Electrons in BaYAgTe3 in Cmcm was studied in r2SCAN + SOC (remark: The undoped crystal's own electrons and holes change the coefficient by 10 μV/K or more up to 10¹⁸ per cm³ at 900 K, and the second set's often at heavier doping and lower temperature too. Those values hang on the gap, and on giving electrons and holes the same relaxation time. r2SCAN usually makes a gap too narrow. HSE06 gives these bands a gap of 1.09 eV), where its Seebeck coefficient at 600 K and a carrier concentration of 1e+18 cm⁻³ equals -535 μV K⁻¹, its Seebeck coefficient at 600 K and a carrier concentration of 1e+19 cm⁻³ equals -339 μV K⁻¹, its Seebeck coefficient at 600 K and a carrier concentration of 1e+20 cm⁻³ equals -158 μV K⁻¹ and its Seebeck coefficient at 600 K and a carrier concentration of 1e+21 cm⁻³ equals -47 μV K⁻¹. Ir₆RhNi in P4/mmm was studied in DFT-r2SCAN, where its DOS(E_F) equals 0.86 per eV per atom. ScY₃Mg₂ in P4/mmm (-3% strain applied along the [100] axis) was studied in DFT-PBEsol, where its wavenumber of the lowest-lying optical phonon at the Brillouin zone centre (negative if imaginary) equals 66.40 1/cm. a (112̄0)-oriented Sn₂Pd₄ScMg surface in R3̄m (d_slab = 6.8 Å) was studied in DFT-r2SCAN, where its work function Φ equals 4.27 eV. Within r2SCAN + SOC, AlRuCoFe in F4̄3m is found to have an orbital moment μ_L of Fe for spins parallel to the a axis of 0.047 μ_B, an orbital moment μ_L of Co for spins parallel to the a axis of 0.054 μ_B and an orbital moment μ_L of Ru for spins parallel to the a axis of -0.004 μ_B. Within r2SCAN with HSE06 band edges, a F_{S} center in SnLa₂S₅ in Pbam (2d site at (0, 0.5, 0.5), at the chemical potential limit giving the lowest defect formation energy) is found to have a defect formation enthalpy with the Fermi energy at midgap of 0.17 eV. Y2SiSe in P4/mmm (on the lattice of Sc2SiSe) was studied in DFT-r2SCAN, where its phonon-limited basal-plane resistivity at 300 K equals 12.50 μΩ cm, its 300 K lattice-scattering resistivity along c equals 11.54 μΩ cm, its EPC constant λ equals 0.126 and its mean free path of electrons at 300 K equals 26.87 nm. Within DFT-r2SCAN, a (001) slab of CdNaRbO₂ (thickness: approx. 7 Å, indexing: ordered cell) is found to have a computed direct gap E_g,dir of 1.732 eV. A N_{S} center (site 3 of 3) in TeS in P1 (on 1 of 12 sublattice sites) was studied in DFT-PBEsol (remark: doubtful), where its net spin magnetic moment per cell equals 0.205 μ_B and its largest on-site spin moment equals 0.034 μ_B. a (101̄4)-oriented AlTlPm₂Li₄ surface in R3̄m was studied in DFT-r2SCAN, where its work function Φ equals 2.74 eV. Within r2SCAN+DMFT at 600 K with J = 0.45 eV and a fixed double counting, Fe₁₃Ge₃ in Pm3̄m (j: 0.45, double counting: fixed, bands: r2scan, kelvin: 600) is found to have a percentage of magnetic-ion-derived states at the poorer edge of the DMFT gap E_g, reported as 0 if E_g is zero or set by a wide band of 0.00 %. Within DFT-r2SCAN, AlPt₁₂Mn₃ in P4/mmm is found to have a Pt–Al nearest-neighbor distance of 2.74 Å, a distance between nearest platinum atoms of 2.74 Å and a Mn–Pt nearest-neighbor distance of 2.76 Å.